Computed values

DFT (r2SCAN) predicts that Cu2TiMg (space group Fm-3m) has a states at the Fermi level per eV per atom of its element (Ti 3d) of 1.26 and a states at the Fermi level per eV per atom of its element (Cu 3d) of 0.11.
HSE06 fit to orders gives In2Fe3MnO9 (space group Cmcm) (transition: either) a Curie-Weiss temperature by the fit to orders in HSE06 of -1070 K.
DFT (r2SCAN) gives a randomly substituted solid solution of Ir0.25Pb0.75O2 (space group P4_2/mnm) a volume of 13 Å³/atom.
r2SCAN+rVV10 predicts that Ca2SrPo3 (space group Immm) has an electron mass (along a) of 0.35 m_e, an electron mass (along c) of 0.36 m_e and an electron mass (along b) of 0.37 m_e.
r2SCAN+U predicts that FeNaFr2F6 (space group Fm-3m) has a mean spins with what they induce (Fe) of 5 μB.
DFT (r2SCAN) gives a neutral Sn monovacancy (V_Sn) (site 2 of 2) in SnSiGe2 (space group C222) (calculated in a cell of 24 atoms) a calculated gap between filled and empty levels of 0.000 eV.
DFT (r2SCAN) predicts that Ga6Ca5 (space group Cmmm) has a permittivity at 633 nm (ε1) of -3.9 and a permittivity at 633 nm (ε2) of 16.
r2SCAN+rVV10 predicts that UB4H16 (space group Cmcm) has a magnetic moment of 0.1 μB/atom.
DFT-PBEsol gives Al3GaY3P7 (space group R3m) a volume of 24 Å³/atom.
hybrid DFT (HSE06) predicts that ScGaInP3 (space group P6_3mc) has a calculated smallest direct gap of 1.687 eV and a hole mass (harmonic mean over directions) of 0.369 m_e.
CAM-B3LYP gives Ga2AlNa3O6 (space group C2/m) a calculated band gap of 8.7 eV.
DFT (r2SCAN) gives Li2(OH)I (space group Pnma) a mean Bader charge (Li) of 0.89 e, a mean Bader charge (O) of -1.48 e, a mean Bader charge (H) of 0.56 e and a mean Bader charge (I) of -0.86 e.
hybrid DFT (HSE06) gives Al2InB2N5 (space group Imm2) (uniaxial strain ε = +1.5% along [001]) (remark: without LO-TO splitting) a highest zone-center phonon of 963 cm-1.
DFT-PBEsol predicts that Na2Be4B4O11 (space group P1) has a formation energy of -2.5 eV/atom.
DFT (r2SCAN) predicts that Ti2Al3 (space group P4/m) has a plasma frequency of 3.30 eV, a rms Fermi velocity of 3.32 ×10⁵ m/s, a resistivity times mean free path of 16.0 ×10⁻¹⁶ Ω m², a lowest plasma frequency of 3.06 eV, a highest plasma frequency of 3.42 eV and a resistivity times mean free path along best axis of 15.7 ×10⁻¹⁶ Ω m².
DFT (r2SCAN) gives BiCd2Y5 (space group I4/mcm) a shear modulus of 32 GPa and a Young's modulus of 82 GPa.